DFT results

[DFT-PBEsol] Cd2SSe [I41/amd], (110) surface, 7.8 Å film: VBM depth below vacuum = 5.08 eV
[r2SCAN and r2SCAN+rVV10] cubic Bi₅AgS₈ [F-43m] (remark: signs depend on the cell's orientation): linear EO (Pockels) coefficient r41 = -2.54 pm/V
[DFT-PBEsol] orthorhombic CoNiSe₃ [Cmc2₁]: formation enthalpy = -0.31 eV/atom
[r2SCAN+rVV10] Ba₅Nb₄O₁₅ (0001) (P-3m1)/ZnO (11-20) (P6₃mc) stack: work of separation = 0.883 J/m2, shortest interfacial contact distance = 2.01 Å, interfacial dipole shift = -1.90 eV
[r2SCAN+rVV10] trigonal ordered Mg₀.₅Hg₀.₅Te [P3m1]: E_above_hull = 15 meV/atom, atomisation energy per atom = 2.47 eV/atom, mass density = 5.85 g/cm³, ΔHf (incl. SOC) = -0.584 eV/atom
[r2SCAN with HSE06 band edges] Y2O2(O2) [C2/m], interstitial H, in equilibrium with the phases into which the crystal would decompose (remark: further charges may be stable): defect formation energy of the +1 charge state for EF at the valence band edge = -0.18 eV, defect formation energy of the 0 charge state for EF at the valence band edge = 2.11 eV, defect formation energy of the -1 charge state for EF at the valence band edge = 4.24 eV
[r2SCAN+rVV10] Na4In3AlTe8 [P-4]: computed VBM–CBM gap = 1.96 eV
[DFT (r2SCAN)] tetragonal Ir₂TbSi₂ [P4/nmm]: ε2^inter(3 eV) = 10, ε2^inter(5 eV) = 8.9